DFT results

At the r²SCAN level, LiFeF₄ [P1̄] shows a density of 3.47 g/cm3, a decomposition energy (negative if stable) of 34 meV per atom and an atomisation energy per atom of 4.40 eV per atom.
According to PBE, Cs₂HgTe₂ [Ibam] has a density of 4.98 g/cm3, a decomposition energy (negative if stable) of -73 meV per atom and an atomisation energy per atom of 2.09 eV per atom.
According to r2SCAN+D4, I2O5 [Pbcn] has a density of 5.21 g/cm3 and a decomposition energy (negative if stable) of 42 meV per atom. In experiments on I2O5 (P21/c), the density is 4.98 g/cm³ (298 K).
According to PBEsol, AuAlGa [R3̄m] (2 + 2 superlattice) has a density of 8.904 g/cm3, an average nearest-neighbor distance of 2.603 angstrom, a length of lattice vector a of 4.257 angstrom, a lattice parameter c of 20.94 angstrom, a mean separation ⟨d⟩ between gallium and its 4 closest neighbors of 2.610 angstrom and a mean separation ⟨d⟩ between aluminum and its 4 closest neighbors of 2.610 angstrom.